We ran r2SCAN+U on CoNiO3 (R3) and found that its crystallographic density Dx is 6.27 g/cm^3 and its energy above the lowest-energy combination of other phases is 54 meV/atom.